CuSrO$_2$ (space group P6/mmm) by r2SCAN, by a search for non-collinear orders => M$_{tot}$ (noncollinear) 0.00 μB per formula unit
BaSn2O3 (space group Imma) by DFT-r2SCAN => nearest-neighbour bond length d(Sn–O) 2.07 Å, nearest-neighbour bond length d(Ba–O) 2.71 Å
Sn$_6$Ag$_2$AuPd (space group P2), ε_[100] = -1.6%, uniaxial by DFT-r2SCAN => D(E) averaged from about 0.2 eV below to about 0.2 eV above E$_F$ 0.372 states/eV per atom, total energy per atom referenced to zero strain 0.817 meV atom⁻¹, uniaxial stress σ (positive in tension) -0.535 GPa
Au2Bi (space group I4/mmm) by DFT-r2SCAN => ε″ (interband, 0.5 eV) 24, ε″ (interband, 0.75 eV) 24, ε″ (interband, 1 eV) 38, ε″ (interband, 1.25 eV) 49, ε″ (interband, 1.5 eV) 45, ε″ (interband, 2 eV) 40
Cmcm ScSi(010) on Pnma InSbS3(001) by r2SCAN+rVV10 => minimum interfacial distance 2.47 Å, interfacial dipole shift -1.71 eV
Ba$_3$AsS (space group P2$_1$/m) by r2SCAN+rVV10 => S 3p electron count per atom (filled states) 5.5, centre of gravity of the occupied S 3p states with respect to the Fermi energy -3.49 eV
SnCdCu$_2$Se$_2$S$_2$ (space group C2), free carriers (electrons) by r2SCAN + SOC (remark: The undoped crystal's own electrons and holes change the coefficient by 10 μV/K or more up to 10¹⁸ per cm³ at 600 K and up to 10¹⁹ at 900 K, and the second set's often at heavier doping and lower temperature too. Those values hang on the gap, and on giving electrons and holes the same relaxation time. r2SCAN usually makes a gap too narrow. HSE06 gives these bands a gap of 0.83 eV) => Seebeck coefficient S at T = 900 K and doping concentration 1e+18 cm⁻³ -66 uV/K, Seebeck coefficient S at T = 900 K and doping concentration 1e+19 cm⁻³ -94 uV/K, Seebeck coefficient S at T = 900 K and doping concentration 1e+20 cm⁻³ -92 uV/K
SnRh$_2$As (space group P2$_1$/c) by DFT-r2SCAN => modulus of rigidity (G) 71 GPa, E 186 GPa
Pd2As2O7 (space group C2/m) by DFT-r2SCAN => m$_e$* along b 0.70 m0, m$_e$* at 24° from [101] 1.1 m0, m$_e$* at 14° from [10$\bar{1}$] 19 m0
SrRaTe$_2$ (space group R$\bar{3}$m) by r2SCAN+rVV10 => electric field gradient (EFG) V$_{zz}$ at tellurium nuclei -0.23 ×10²¹ V/m², asymmetry parameter η of the Te EFG tensor 0.00
Fm-3m Co(111) on Fm-3m LaSe(100) by r2SCAN+rVV10 => separation work 2.04 J m⁻², minimum interfacial distance 2.56 Å, work function difference (Co minus LaSe) 2.81 eV
Gd$_5$Si$_3$ (space group P6$_3$/mcm) by BLYP => spin moment per Gd atom 7.06 μ_B
YSbSe$_3$ (space group R$\bar{3}$) by r2SCAN+rVV10 => heat of formation -1.1 eV/atom
Pt$_4$S$_2$Se$_3$Te$_3$ (space group Cm), 2D sheet, 2-layer by rVV10 => cleaving energy 0.6 J m⁻²
CdCs$_2$SbH (space group P2$_1$/m) by TASK => median photon energy hν for optical transitions 5.214 eV
RuPrBa$_2$O$_6$ (space group P4/mmm), P4/mmm site ordering, fraction of unlike pairs = 67% by PBEsol+DMFT => maximum PM-phase persistent d-shell moment 2.231 μ_B, maximum equal-time d-shell moment 2.572 μ_B
Sr3TeSe2 (space group P-3m1) by DFT-HSE06 => theoretical electronic band gap 2.5 eV
Cu$_2$SrS$_2$ (space group I4/mmm) by DFT-r2SCAN => modulus of rigidity (G) 28.6 GPa, E 76.3 GPa, Poisson's ratio ν 0.34, D$_{calc}$ 5.20 g/cc, bulk modulus (K) 77.1 GPa, universal anisotropy 1.4
Zn$_3$STe$_2$ (space group Imm2) by DFT-r2SCAN => heat of formation -0.7 eV/atom
Sr2CaO3 (space group P-3m1) by DFT-r2SCAN => ratio of bulk modulus to shear modulus 1.55, longitudinal elastic wave velocity (v$_l$) 6.39 km s⁻¹, shear sound velocity 3.76 km s⁻¹, average sound velocity 4.17 km s⁻¹, Debye temperature 492 K, minimum lattice contribution to the thermal conductivity 1.2 W/mK
YSb/c-BN (110) Schottky contact by DFT-r2SCAN => interface energy per unit area 2.92 J m⁻²
In$_3$Au$_2$Ca$_2$ (space group C2/m) by DFT-r2SCAN (remark: metallic, and in good metals electrons carry most of the heat) => ratio of bulk modulus to shear modulus 2.50, longitudinal elastic wave velocity (v$_l$) 3.40 km s⁻¹, shear sound velocity 1.74 km s⁻¹, average sound velocity 1.95 km s⁻¹, Debye temperature 200 K, minimum lattice contribution to the thermal conductivity 0.46 W/mK
amorphous Hf0.8Si0.2O1.45N0.36 on monolayer MoTe2 by dielectric-dependent PBE0 (remark: a learned potential made the glass; this method failed its lab check) => theoretical insulator bandgap E$_g$ 5.290 eV
Si, As migration by the vacancy mechanism, diamond-cubic, on Si's site, paired with a vacancy of Si, charge 0, unpaired electrons: 1 by DFT-r2SCAN (remark: this method missed its lab check) => ΔE$_m$ for three-dimensional migration 1.13 eV